Calculated properties

| Formula | Symmetry | Theory | Fraction of hole scattering due to polar phonons in the pure crystal at 300 K [%] | Thermoelectric power factor (PF) anisotropy ratio, best/worst axis, with hole doping optimized for the best axis (AMSET, T = 300 K) | Maximum p-type power factor along the best axis at 300 K from AMSET [μW/(cm K²)] | Hole conductivity σp from AMSET (10¹⁹ holes/cm³, 300 K) [S/cm] | AMSET-calculated mobility at 300 K for a hole concentration of 10¹⁹ cm⁻³ [cm²/(V s)] |
|---|---|---|---|---|---|---|---|
| cubic Cd8Te7Se | F-43m | AMSET without the carriers' screening of phonons (r2SCAN's bands fitted to HSE06's, with spin-orbit coupling) | 94 | 1.0 | 6.5 | 57 | 36 |